Sr3Ag2O5 [Immm] was studied in DFT-HSE06, where its volume of the unit cell equals 307.0 Å³ and its number of formula units Z equals 2.
Ba6SbB3S12 [P21/c] was studied in DFT-r2SCAN, where its volume of the unit cell (Z = 4) equals 2292 Å³ and its volume per atom equals 26.04 Å³.
KAlSe2 [I4/mcm] was studied in revTPSS, where its volume of the unit cell equals 418.1 Å³ and its number of formula units Z equals 4.
Within r²SCAN+D3(BJ), Au5HI4 [I4/mmm] is found to have a volume of the unit cell of 628.2 Å³ and a number of atoms in the cell of 20.